First-principles data

formula	symmetry	functional	result
CuGeF6	No. 2	r2SCAN meta-GGA	isochoric specific heat capacity (298 K) 0.642 kJ/(kg K)
CO2	No. 136	HSE06 hybrid DFT	theoretical E_gap 8.41 eV